Calculations on MgNi5As4 [Amm2] with r2SCAN+rVV10 yield a density ρ of 7.18 g/cm^3, an energy above the lowest-energy combination of other phases of 104 meV/atom, a crystal binding energy relative to isolated atoms of 4.15 eV/atom and a total DOS at the Fermi energy of 0.47 per eV per atom. With DFT-PBEsol, we obtain for AgIn [P-1] a density ρ of 9.010 g/cm^3, a mean nearest-neighbour (NN) spacing of 2.814 angstrom, a cell length a of 3.379 angstrom, a cell length b of 4.983 angstrom, a c-axis lattice parameter of 5.461 angstrom and a ⟨dNN⟩ (Ag site, 9-fold coordination) of 2.898 angstrom.